DFT results

Q: What does r²SCAN give for MgSn (R-3m)?
A: The resistivity × MFP, worst axis is 64.2 ×10⁻¹⁶ Ω m².

Q: What does r²SCAN give for TaNb2Rh3 (P4/mmm)?
A: The bare intraband plasma frequency ħω_p is 7.15 eV, the lowest of the three principal unscreened plasma energies is 6.87 eV, the position of the lowest plasmon resonance is 10.02 eV, the percentage of solar radiation absorbed by an opaque slab is 34 %, the luminous transmittance of a 10 nm thick film is 13 % and the hyperbolic window width is 0.00 eV.

Q: What does r2SCAN+U give for BiCoTeO6 (P-31c)?
A: The root mean square atomic displacement (O, ∥ c, 298 K) is 0.086 Å and the u_rms,⊥c(O, 298 K) is 0.078 Å.

Task: estimate the r²SCAN result for a (100)-oriented NiRh2Se4 surface (C2/m) (terminated by a half-occupied layer of Ni, with 2 Se beneath).
Answer: Ni magnetic moment (topmost sites, within atomic spheres) 1.06 μB